Computed values

Q: What does r2SCAN meta-GGA give for CuTaO3 (space group No. 167)?
A: The magnetic moment is 0.00 Bohr magnetons per atom.

Q: What does r2SCAN+rVV10 give for TiCoZnAl (space group No. 216)?
A: The magnetic moment is 0.00 Bohr magnetons per atom.

Q: What does r2SCAN meta-GGA give for ZrTi2 (space group No. 191)?
A: The magnetic moment is 0.00 Bohr magnetons per atom.

Task: estimate the r2SCAN meta-GGA result for BaMg(CO3)2 (space group P63/m).
Answer: magnetic moment 0.00 Bohr magnetons per atom

Q: What does r2SCAN+rVV10 give for UPd2Ge2 (space group I4/mmm)?
A: The magnetic moment is 0.00 Bohr magnetons per atom.

Q: What does optB88-vdW give for rhombohedral Bi2Te3 (space group R-3m)?
A: The magnetic moment is 0.00 Bohr magnetons per atom.

Q: What does r2SCAN meta-GGA give for Ca4Ga2As2S3 (space group No. 187)?
A: The magnetic moment is 0.00 Bohr magnetons per atom.

Q: What does r2SCAN meta-GGA give for KTiF5 (space group No. 12)?
A: The magnetic moment is 0.00 Bohr magnetons per atom.

Q: What does r2SCAN meta-GGA give for K3CuF6 (space group No. 14) (remark: the magnetic order is undecided)?
A: The magnetic moment is 0.00 Bohr magnetons per atom.

Task: estimate the r2SCAN meta-GGA result for CsRb2As (space group No. 59).
Answer: magnetic moment 0.00 Bohr magnetons per atom

Q: What does HSE06 hybrid DFT give for AgO (space group P42/mmc)?
A: The magnetic moment is 0.00 Bohr magnetons per atom.

Task: estimate the r2SCAN meta-GGA result for ThS2 (space group No. 189).
Answer: magnetic moment 0.00 Bohr magnetons per atom